Task: estimate the r²SCAN+rVV10 result for orthorhombic ZrSi(010) on top of orthorhombic BaTiO3(100) (remark: this method failed a lab check: work of separation).
Answer: work of separation 1.29 J/m²

Task: estimate the r²SCAN+rVV10 with HSE06 band edges result for a rhombohedral MoS2(0001)/trigonal AlPO4(0001) junction.
Answer: valence offset (film less substrate) 2.65 eV and conduction offset (film less substrate) -3.78 eV

Task: estimate the DFT (r2SCAN) result for orthorhombic NpO(PO4) in Pnma, No. 62.
Answer: electron mass (along a) 2.2 m_e and electron mass (along b) 8.6 m_e

Task: estimate the r²SCAN with spin–orbit coupling result for free holes in monoclinic WO2(TeO3) in Cc, No. 9.
Answer: Seebeck coefficient at 900 K (doping 1e+18 per cm³) 767 μV/K, Seebeck coefficient at 900 K (doping 1e+19 per cm³) 569 μV/K, Seebeck coefficient at 900 K (doping 1e+20 per cm³) 372 μV/K and Seebeck coefficient at 900 K (doping 1e+21 per cm³) 186 μV/K